DFT results

We ran r2SCAN meta-GGA on AsGe3S4Y8 (space group R-3m, No. 166) and found that its absolute value of eQV_zz/h at the arsenic nucleus is 17.0 MHz and its highest pure quadrupole resonance frequency of arsenic is 8.52 MHz.
When ScPt4Zn3 (space group I4/mmm) is calculated with r2SCAN meta-GGA, the single-crystal elastic constant C11 is 254 GPa, the single-crystal elastic constant C12 is 155 GPa, the single-crystal elastic constant C13 is 150 GPa, the single-crystal elastic constant C33 is 249 GPa, the single-crystal elastic constant C44 is 85.3 GPa and the single-crystal elastic constant C66 is 116 GPa.
When Ni3Yb (space group R-3m, No. 166) is calculated with r2SCAN meta-GGA, the minimum Ni–Ni interatomic distance is 2.40 Å and the dNN(Yb–Ni) is 2.83 Å.
When Au3Pd2Y (space group Imm2, No. 44) is calculated with r2SCAN meta-GGA, the DOS at the Fermi level is 0.21 per eV per atom.
We ran r2SCAN+rVV10 on La4S3Te3 (space group Pmc2_1, No. 26) and found that its bulk modulus is 62 GPa.
We ran HSE06+SOC on RuSbS (space group P21/c) and found that its thermopower S (undoped, T = 900 K) is 411 uV/K.
When Si on B's site in YBS3O12 (space group C2/c) (in the growth that favours it most) is calculated with r2SCAN with HSE06 band edges, the formation energy ΔEf with the Fermi level at the center of the bandgap is 2.40 eV.
When Ac2OS2 (space group P21/c) is calculated with r2SCAN meta-GGA, the calculated minimum direct band gap is 3.13 eV and the calculated band gap including spin-orbit coupling is 3.05 eV.
We ran r2SCAN meta-GGA on AlCoMn2 (space group F-43m, No. 216) ((110) in-plane biaxial strain of -3%) and found that its strain component in the direction normal to (110) is 1.966 %.
We ran r2SCAN meta-GGA on AgAl2Pd (space group P4/mmm, No. 123) and found that its single-crystal elastic constant C11 is 168 GPa, its single-crystal elastic constant C12 is 126 GPa, its single-crystal elastic constant C13 is 122 GPa, its single-crystal elastic constant C33 is 158 GPa, its single-crystal elastic constant C44 is 81.2 GPa and its single-crystal elastic constant C66 is 82.1 GPa.
When interstitial Cl at the NiSi(100)/Si(111) interface (1.3×10¹⁴/cm²) is calculated with r2SCAN meta-GGA (remark: another sort of site lies lower; the contact is strongly strained; a lone dopant may differ; an idealized interface; this method failed its lab check), the ΔE_seg (bulk Si → interface) is -1.41 eV, the ΔE_seg (NiSi bulk → interface) is -3.44 eV and the dopant energy difference (NiSi interior minus Si interior) is 2.03 eV.
When LiO5V2 (space group Pmn2_1, No. 31) is calculated with r2SCAN+U, the magnetization M is 0.00 Bohr magnetons per atom.
We ran r2SCAN meta-GGA on LaMnInS3 (space group Pnma) and found that its single-crystal elastic constant C11 is 74.9 GPa, its single-crystal elastic constant C12 is 35.8 GPa, its single-crystal elastic constant C13 is 28.4 GPa, its single-crystal elastic constant C22 is 66.9 GPa, its single-crystal elastic constant C23 is 27.0 GPa and its single-crystal elastic constant C33 is 56.1 GPa.
We ran r2SCAN meta-GGA on CuF8Mg2Na (space group Cmmm, No. 65) and found that its heat of formation is -2.96 eV atom⁻¹.
When GaNi4Y4 (space group C2/m, No. 12) is calculated with r2SCAN meta-GGA, the Y 4d partial density of states at the Fermi level per eV per Y atom is 0.75, the Ni 3d partial density of states at the Fermi level per eV per Ni atom is 0.46, the Ga 4s partial density of states at the Fermi level per eV per Ga atom is 0.020 and the Ga 4p partial density of states at the Fermi level per eV per Ga atom is 0.72.
We ran r2SCAN meta-GGA on a Bi_Sn center in cubic niobium stannide (substitution level 1/8) and found that its lattice constant a is 5.309 Å, its mean distance between the dopant and its 12 nearest neighbours is 2.998 Å and its change in average atomic volume is 0.401 %.
When C12H18N2O2 (space group C2/c) is calculated with r2SCAN+rVV10, the electron effective mass in a direction tilted 3 degrees from the a axis is 8.1 m0, the me*[010] is 11 m0 and the effective mass of electrons at an angle of 3° to the normal of the ab plane is 23 m0.
When CrNi3 (space group Pmmm, No. 47) ((001) in-plane biaxial strain of +1%) is calculated with DFT-LDA, the magnetization M is 0.00 Bohr magnetons per atom.
When B2ZnZr2 (space group Cmmm, No. 65) is calculated with r2SCAN meta-GGA, the Zr 4d partial density of states at the Fermi level per eV per Zr atom is 0.38, the Zn 3d partial density of states at the Fermi level per eV per Zn atom is 0.009 and the B 2p partial density of states at the Fermi level per eV per B atom is 0.081.
We ran SevenNet-0 (machine-learned potential) on Zr4InB2S (space group P-6m2) and found that its frequency of the lowest Γ-point optical mode (negative values denote imaginary frequencies) is 51.99 cm^-1.
When MgCoGa (space group Pmmm) is calculated with r2SCAN meta-GGA, the real dielectric function ε1(633 nm) is -3.5 and the imaginary permittivity ε″ at 633 nm is 19.
When panichiite (ammonium chlorostannate) is calculated with r2SCAN+rVV10, the bulk-to-shear modulus ratio is 2.48, the compressional wave velocity is 3.30 km s⁻¹, the transverse speed of sound is 1.69 km s⁻¹, the Debye sound velocity vD is 1.89 km s⁻¹, the θD is 229 K and the minimum lattice thermal conductivity κ_min is 0.61 W/m·K.
When Fe3H6KO14Se2 (space group R-3m, No. 166) is calculated with r2SCAN+U, the heat of formation is -1.30 eV atom⁻¹.
When AgHgSbSe2 (space group P2_1/m, No. 11) is calculated with r2SCAN+rVV10 (remark: has imaginary modes; without LO-TO splitting), the highest optical phonon frequency at Γ is 218 cm^-1.